Simulation summary

- MgInVO₄ [P4₁22]: r2SCAN+U shifted to the HSE06 gap computed onset–gap separation (E_onset − E_gap) 0.46 eV, E_onset (direct absorption, α = 10/μm) 4.53 eV, optical absorption coefficient for vertical transitions at a wavelength of 589 nm 0.00 per μm, theoretical maximum power conversion efficiency of a 0.5 μm thick solar cell from direct absorption 6.0 %
- Tl₃PaV₂Se₆ [C2/m]: r2SCAN+rVV10 shifted to the HSE06 gap computed onset–gap separation (E_onset − E_gap) 0.18 eV, E_onset (direct absorption, α = 10/μm) 1.89 eV, optical absorption coefficient for vertical transitions at a wavelength of 589 nm 15 per μm, theoretical maximum power conversion efficiency of a 0.5 μm thick solar cell from direct absorption 27.9 %
- Mg2TaNi3Bi3 [Cc]: r2SCAN shifted to the HSE06 gap computed onset–gap separation (E_onset − E_gap) 0.18 eV, E_onset (direct absorption, α = 10/μm) 0.74 eV, optical absorption coefficient for vertical transitions at a wavelength of 589 nm 50 per μm, theoretical maximum power conversion efficiency of a 0.5 μm thick solar cell from direct absorption 9.6 %
- GaHTe [Cm]: r2SCAN+rVV10 shifted to the HSE06 gap computed onset–gap separation (E_onset − E_gap) 0.88 eV, E_onset (direct absorption, α = 10/μm) 3.17 eV, optical absorption coefficient for vertical transitions at a wavelength of 589 nm 0.00 per μm, theoretical maximum power conversion efficiency of a 0.5 μm thick solar cell from direct absorption 5.5 %